DFT results

Q: What does DFT-r2SCAN give for Ti3FeRu4 (P4/mmm)?
A: The partial DOS of Ti 3d states at EF per eV and Ti atom is 0.26, the partial DOS of Fe 3d states at EF per eV and Fe atom is 0.20 and the partial DOS of Ru 4d states at EF per eV and Ru atom is 0.21.

Q: What does DFT-r2SCAN give for In6IrO12 (R-3)?
A: The max. atomic moment is 1.14 μ_B, the magnetization is 0.00 T and the lowest energy among non-FM spin configurations, referenced to FM is -5 meV per magnetic atom.